Computed values

r²SCAN gives Li₄GaOsO₆ [C2] an average volume per atom of 8.9 A^3/atom. r2SCAN+rVV10 gives RbGdSiS₄ [Pnma] a mean Gd spin magnetic moment including the spin polarization it induces of 7 Bohr magnetons. HSE06 gives Pd₂S₃ [Pmmn] a theoretical minimum direct band gap of 0.87 eV and a theoretical E_g^SOC of 0.76 eV. r²SCAN gives the (010) facet of La₃Pt₄Ge₂ [C2/m] (4.3 Å film) a work function Φ of 3.25 eV. HSE06 gives the (101̄1) facet of beta-molybdenum disilicide (terminated by half a plane of Si over Si, from the bulk band edges) an E_vac − E_VBM of 4.40 eV. HSE06 gives potassium tetrafluoromanganate(III) [P2₁/c] a theoretical minimum direct band gap of 3.72 eV. r²SCAN predicts that LaCuAl₃ [I4̄m2] has a CIELAB lightness of 80, a redness (a*) of 0.00, a color parameter b* of -4 and a C* (CIELAB color) of 4. r2SCAN shifted to the HSE06 gap+SOC gives Ba₃Pb₂(BO₃)₃Br [C222₁] a long-wavelength index of refraction of 1.94, an optical permittivity ε_opt of 3.77, a real refractive index (589 nm) of 2.00, a double refraction at long wavelengths of 0.013, a birefringence at a wavelength of 589 nm of 0.018 and an Abbe value of 24. r2SCAN+rVV10 gives amorphous Ge₂₀Sb₂₉Te₄₄Se₇ (at.%) (remark: a learned potential made the glass; this method failed its lab check; its conductivities tend to be low) an AF thermal conductivity at 600 K of 0.165 W m-1 K-1. r²SCAN predicts that Hf6Ni16Ge7 [Fm-3m] has a mean force-constant self-term for Hf of 156 N/m, a mean force-constant self-term for Ni of 144 N/m and a mean force-constant self-term for Ge of 198 N/m. r2SCAN+rVV10 predicts that P6/mmm NbAu₂(101̄0) on top of P6₃/mcm Y₅Si₃(101̄0), fit 3 has an ideal work of separation (W_sep) of 3.28 J/m2, a d_min (film–substrate) of 2.34 Å and a contact potential difference of 1.76 eV. r2SCAN+SOC predicts that ordered Mo₀.₇₅W₀.₂₅O₃ [P1] (-3% biaxial strain in the (001) plane) has an average volume per atom of 12.7 A^3/atom.